[DFT (r2SCAN)] ZrSn2 [Fddd]: B0 = 95 GPa
[DFT (r2SCAN)] Cu11Sb3 [Amm2]: B0 = 119 GPa
[EAM (force field)] CuAl8 [I4/mmm]: B0 = 89 GPa
[DFT (r2SCAN)] CuCoHfS4 [Imma]: B0 = 101 GPa
[DFT (r2SCAN)] MgPt4Zn2Ge [P4/mmm]: B0 = 178 GPa
[PET-OMat-S (machine-learned potential)] Ca2IrInN [P4/mmm]: B0 = 74 GPa
[DFT (r2SCAN)] Sc3Pd3In2Sn [Amm2]: B0 = 109 GPa
[MACE-MPA-0+D3(BJ) (machine-learned potential)] La2Sc2N2O3 [Cm]: B0 = 108 GPa
[r2SCAN+U] Ca2NiPtO6 [P21/c]: B0 = 142 GPa
[DFT (r2SCAN)] YbNi2Si2 [I4/mmm]: B0 = 130 GPa
[r2SCAN+U] CaV2O5 [Pmmn]: B0 = 80 GPa
[r2SCAN+rVV10] PbTe [P63/mmc]: B0 = 44 GPa; vs measured: PbTe (NaCl-type, Fm-3m): bulk modulus 38.9 GPa (298 K, X-ray diffraction)
[DFT (r2SCAN)] Li2SnF6 [P42/mnm]: B0 = 55 GPa
[DFT (r2SCAN)] rock-salt NaCl [Fm-3m]: B0 = 28 GPa; vs measured: bulk modulus 24.1 GPa
[DFT (r2SCAN)] WOsIr2 [Pmmn]: B0 = 389 GPa
[DFT (r2SCAN)] MgPdCuZn [F-43m]: B0 = 115 GPa